Calculated properties

hafnium orthosilicate in I41/amd, No. 141, F-on-O substitution paired with the Hf vacancy by r2SCAN meta-GGA => metastable trap level Et − Ev (0/−) 0.57 eV, metastable trap level Et − Ev (−/2−) 0.94 eV, metastable trap level Et − Ev (2−/3−) 1.06 eV
β-silicon nitride, Ge-on-Si substitution by HSE06 hybrid DFT => metastable trap level Et − Ev (0/−) 5.65 eV, metastable trap depth Ec − Et (0/−) 0.13 eV, metastable trap level Et − Ev (−/2−) 3.84 eV, metastable trap depth Ec − Et (−/2−) 1.94 eV